DFT results

According to DFT-HSE06, W2MoSe6 (P63/mcm, #193) has a calculated least direct gap of 1.58 eV and a calculated band gap with spin-orbit coupling of 1.52 eV.

According to SevenNet-0 (machine-learned potential), La2GaAl2Ge (P-6m2, #187) (+1% isotropic strain within the (0001) plane) has a lowest optical phonon at the zone centre (negative if imaginary) of 53.44 cm⁻¹.

According to DFT-r2SCAN, ZrPdZn (Cmcm) has a unscreened plasma energy of free electrons of 4.05 eV, a least unscreened plasma energy over polarisations of 3.85 eV, a lowest plasmon of 13.96 eV, a plasmonic quality −ε1/ε2 at 633 nm of 0.18, a sunlight absorbed by an opaque piece of 43 % and a daylight through a 10 nm film of 30 %.

At the PET-OMat-S (machine-learned potential) level, Fe3Al2Ga (P-3m1) shows an energy of formation of -0.24 eV/atom.